r²SCAN+rVV10 predicts that SiAsSe [#52] (at 600 K) has a frequency below which phonons contribute 50% of κ$_L$ of 40 1/cm and a frequency below which phonons contribute 90% of κ$_L$ of 123 1/cm.